We ran r2SCAN+rVV10 on Pm-3m ScPd3(100) on P42/mnm MgF2(110) (remark: this method failed a lab check: work of separation) and found that its interfacial work of separation is 0.89 J/m2. We ran r2SCAN with HSE06 band edges on a substitutional iron impurity at the dysprosium site in hexagonal dysprosium oxide and found that its ZPL position for electron capture by a center of charge 0 is 2.99 eV, its reorganization energy for electron capture by the q = 0 defect is 1.38 eV, its mean phonon energy Eph for capture of an electron by the 0 charge state is 49 meV, its lower bound to the Huang-Rhys S factor for electron capture at a centre in charge state 0 is 28.1, its classical energy barrier to non-radiative electron capture by the defect in charge state 0 is 0.47 eV and its vertical emission energy for radiative electron capture by the 0 state is 1.61 eV. We ran r²SCAN on BeCdSe2 (I-42d) and found that its formation energy from the elements is -0.82 eV per atom. We ran HSE on potassium hexafluoroosmate(V) (KOsF6) (R-3) and found that its calculated minimum direct energy gap is 3.80 eV and its calculated band gap with SOC is 3.35 eV. We ran r²SCAN on the (10-17) surface of ZrTa4Mn5 (R-3m) (no spin) and found that its surface energy per unit area is 3.26 J/m2. We ran r2SCAN+rVV10 on C24H22K2O12P4 (P-1) and found that its Vzz(K) is -1.96 ×10²¹ V/m², its K quadrupolar asymmetry parameter ηQ is 0.91, its abs(CQ) for K is 2.86 MHz and its highest zero-field quadrupole resonance frequency of the K nuclei is 1.62 MHz. We ran r2SCAN + SOC on BaScBS4 (P21/m) and found that its VB spin splitting is 0.00 meV, its valence-band spin-splitting coefficient α is 0.00 eV Å, its CB spin splitting is 0.00 meV and its spin-splitting coefficient αCB is 0.00 eV Å. We ran r²SCAN on a neutral aluminum-site vacancy in Ca2AlF7 (Pnma) (Al-rich) and found that its formation energy is 17.84 eV. When AgMnPdO4 (Imma) is calculated with r2SCAN+U, the m*_DOS (electrons) is 0.67 m₀, the effective conduction band density of states (300 K) is 1.4e+19 per cm³, the energy of the next same-spin conduction band above the lowest conduction band is 0.63 eV, the effective hole mass is 1.9 m₀, the hole density-of-states effective mass is 2.8 m₀ and the effective density of states in the valence band at room temperature is 1.2e+20 per cm³. When La8InGa2 (C2/m) is calculated with r²SCAN, the D(EF) is 0.84 per eV per atom. When LiMn2F6 (C2) is calculated with r2SCAN+U, the spin splitting between the valence band edges is 2.80 eV and the CBM offset between the two spin channels is 2.19 eV. When Sr2LiAgIn4Sn2 (Amm2) (1 + 1 superlattice) is calculated with r²SCAN, the formation energy from the elements is -0.46 eV per atom.